Computed values

rhombohedral Zr2Ir3Cd2 (R-3m)
functional: PET-OMat-S (machine-learned potential)
cell volume (hexagonal axes, Z = 3): 405.6 Å³

Ca (Im-3m)
functional: LDA
unit cell volume: 73.91 Å³
number of atoms in the cell: 2

Zr2Ni3 (Cmce)
functional: N12
cell volume V: 299.3 Å³
number of formula units Z: 4
volume per atom: 14.97 Å³

monoclinic Sr3La2Te2O12 (P21/c)
functional: r²SCAN
unit cell volume (38 atoms): 575.3 Å³

monoclinic PbSn2ZnSeS3 (Cm)
functional: r²SCAN
cell volume (16 atoms): 419.4 Å³
volume per atom: 26.21 Å³

Li2TaNbO6 (C2/c)
functional: PBE
unit cell volume: 501.2 Å³
number of atoms in the cell: 40

tetragonal CsTlVF2Br4 (I-4m2)
functional: PBEsol
cell volume: 520.5 Å³
number of atoms in the cell: 18

rhombohedral GeBiTe3 (R-3)
functional: LDA
cell volume V (hexagonal axes, 30 atoms): 958.5 Å³
volume per atom: 31.95 Å³

rhombohedral Ti2O2N (R-3m)
functional: r²SCAN
cell volume (hexagonal axes, 15 atoms): 167.2 Å³
volume per atom: 11.15 Å³

orthorhombic Cu2CdSnS2Te2 (Fmm2)
functional: r²SCAN+SOC
volume of the conventional unit cell (Z = 4): 815.0 Å³

Ga3AlNAs3 (P3m1)
functional: LDA
unit cell volume: 154.5 Å³
number of formula units Z: 1

stannite Cu2ZnGeS4 (I-42m)
functional: MACE-MPA-0 (machine-learned potential)
unit cell volume (16 atoms): 306.0 Å³

tetragonal RhCuPt3 (I4mm)
functional: BEEF-vdW
cell volume: 151.4 Å³
number of formula units Z: 2
volume per atom: 15.14 Å³

orthorhombic CaTi2O5 (Pmmn)
functional: PBEsol
unit cell volume: 203.2 Å³
number of atoms in the cell: 16

rorisite (CaFCl) (P4/nmm)
functional: PET-MAD-S 1.6 (machine-learned potential)
unit cell volume (Z = 2): 103.0 Å³

orthorhombic GeSiCSn (Pmn21)
functional: PBEsol
cell volume: 145.5 Å³
number of atoms in the cell: 8

tetragonal Ni5Mn2Sb (I4/mmm)
functional: r²SCAN
conventional cell volume: 195.5 Å³
number of atoms in the cell: 16
volume per atom: 12.22 Å³

zinc-blende InBi
functional: PET-OMat-S (machine-learned potential)
cell volume (Z = 4): 323.3 Å³

Ca2SeF2 (Fmmm)
functional: r²SCAN
volume of the unit cell: 349.5 Å³
number of atoms in the cell: 20

orthorhombic TiO2 (Pnma)
functional: PBE
unit cell volume (12 atoms): 203.6 Å³

CaMgRu2O6 (P312)
functional: MACE-MPA-0 (machine-learned potential)
remark: not the ground state
volume of the conventional unit cell (Z = 1): 125.2 Å³
volume per atom: 12.52 Å³

Ag4Ga5Al (P2/m)
functional: r²SCAN
cell volume: 171.8 Å³
number of formula units Z: 1

hexagonal TaVN2 (P-6)
functional: MACE-MPA-0 (machine-learned potential)
unit cell volume (12 atoms): 120.4 Å³

gamma-Pd2Zn11
functional: r²SCAN
volume of the conventional unit cell: 732.2 Å³
number of formula units Z: 4

orthorhombic ZrTiNi2 (Amm2)
functional: r²SCAN
volume of the conventional unit cell: 120.8 Å³
number of atoms in the cell: 8

monoclinic Ca4I5Br3 (Cm)
functional: r²SCAN
unit cell volume (24 atoms): 930.7 Å³

monoclinic KPu2O7 (Pm)
functional: r²SCAN+U
volume of the unit cell (Z = 1): 185.4 Å³

monoclinic HfSb2 (C2/m)
functional: r²SCAN
volume of the conventional unit cell: 1183 Å³
number of atoms in the cell: 48

orthorhombic Cd3Se2Te (Fdd2)
functional: r²SCAN
cell volume: 2961 Å³
number of formula units Z: 16

orthorhombic Lu3FeO6 (Cmc21)
functional: PBEsol
unit cell volume (Z = 4): 496.2 Å³

orthorhombic Nd3NTe3 (Pnma)
functional: HSE06
unit cell volume (Z = 4): 843.4 Å³

orthorhombic La2Pd2ZnHgGa4 (C222)
functional: HISS+SOC
cell volume: 405.1 Å³
number of formula units Z: 2